Calculated properties

| Crystal | Symmetry | Functional | Result |
|---|---|---|---|
| AgZnNiF6 | C2/c | r2SCAN+U shifted to the HSE06 gap | real part of the refractive index for E ∥ b at 589 nm 1.91; n(589 nm) at 40° from c 2.05; refractive index for 589 nm light polarised at an angle of 38° to the a-axis 2.09 |
| BWO | Cmc2<sub>1</sub> | r2SCAN shifted to the HSE06 gap | real part of the refractive index for E ∥ a at 589 nm 2.44; real part of the refractive index for E ∥ b at 589 nm 2.42; n<sub>c</sub>(589 nm) 2.41 |